DFT results

G0W0 from r2SCAN run on Ge2Se3S (#24) finished: calculated G₀W₀ gap = 2.29 eV